Calculated properties

La6Sb3Se2S (#12) was studied in r²SCAN+rVV10, where its unscreened plasma energy of free electrons equals 3.28 eV, its least unscreened plasma energy over polarisations equals 3.10 eV, its lowest plasmon equals 1.27 eV, its width of clear window above plasmon equals 0.00 eV, its sunlight absorbed by an opaque piece equals 62 % and its daylight through a 10 nm film equals 52 %.
Within HSE06 with spin–orbit coupling, electrons in the conduction band of Sr7Sn(BO3)6 (#148) is found to have a highest power factor over relaxation time (300 K) of 3.1 ×10¹⁰ W/(m K² s), a highest power factor over relaxation time (600 K) of 8.2 ×10¹⁰ W/(m K² s) and a highest power factor over relaxation time (900 K) of 13 ×10¹⁰ W/(m K² s).
Within r2SCAN meta-GGA, Sc6Zn2CN (#225) is found to have a shear modulus of 63.9 GPa, a Young's modulus of 160 GPa, a Poisson ratio of 0.25, a density of 4.04 g/cm³, a hydrostatic bulk modulus of 106 GPa and a universal anisotropy index of 0.35.
Within HISS, Mo2C (#162) is found to have a computed band gap of 0.00 eV. As measured, Mo2C (phase not stated) has a band gap of 0 eV (a metal, no gap).